DFT results

| compound | space group | method | result |
|---|---|---|---|
| Cu1 Lu1 O2 | P6_3/mmc, no. 194 | r2SCAN+U | magnetic moment per atom 0.00 μB per atom |
| Mg2Rh3Te | P-3m1 | DFT-r2SCAN | computed electronic band gap 0.00 eV |